DFT results

With r2SCAN+U, we obtain for SnGeVO6 (space group P42nm) a highest mode slope of 5.4 cm-1/GPa, a highest mode Gruneisen parameter of 1.59, a least Gruneisen parameter of modes from 50 cm-1 of -4.3 and a bulk modulus of 238 GPa.

Calculations on B3 Ru7 (space group No. 186) with r2SCAN meta-GGA yield a highest mode slope of 2.8 cm-1/GPa, a highest mode Gruneisen parameter of 1.36, a least Gruneisen parameter of modes from 50 cm-1 of 1.2 and a bulk modulus of 312 GPa.

With r2SCAN+rVV10, we obtain for zirconium triselenide (space group No. 11) a highest mode slope of -1.3 cm-1/GPa, a highest mode Gruneisen parameter of -0.14, a least Gruneisen parameter of modes from 50 cm-1 of -0.15 and a bulk modulus of 34 GPa.

Calculations on Co1 Sc1 (space group No. 221) with r2SCAN meta-GGA yield a highest mode slope of 3.2 cm-1/GPa, a highest mode Gruneisen parameter of 1.41, a least Gruneisen parameter of modes from 50 cm-1 of 1.41 and a bulk modulus of 101 GPa.

Calculations on Ga4 Ti2 Zr1 (space group No. 139) with r2SCAN meta-GGA yield a highest mode slope of 4.8 cm-1/GPa, a highest mode Gruneisen parameter of 1.77, a least Gruneisen parameter of modes from 50 cm-1 of 1.3 and a bulk modulus of 122 GPa.

Calculations on niobium(II) oxide (space group No. 221) with r2SCAN meta-GGA yield a highest mode slope of 5.4 cm-1/GPa, a highest mode Gruneisen parameter of 2.78, a least Gruneisen parameter of modes from 50 cm-1 of -0.47 and a bulk modulus of 256 GPa.

With r2SCAN meta-GGA, we obtain for Ni1 P2 Zr1 (space group No. 129) a highest mode slope of 4.0 cm-1/GPa, a highest mode Gruneisen parameter of 1.79, a least Gruneisen parameter of modes from 50 cm-1 of 1.14 and a bulk modulus of 161 GPa.